First-principles data

Calculations on CuGaZn (Pmmm, No. 47) with PBEsol yield a unit-cell volume of 47.00 Å³, a number of atoms in the cell of 3 and a volume per atom of 15.67 Å³.